At the r²SCAN level, a (100) slab of Ba<sub>2</sub>HgPSb [P2<sub>1</sub>/m, #11] (7.6 Å thin film) shows a surface EA of 2.41 eV.